Calculated properties

La2HfVN5 (space group Cmc21, orthorhombic) was studied in r2SCAN, where its E_nonpolar − E_polar equals 245 meV per atom.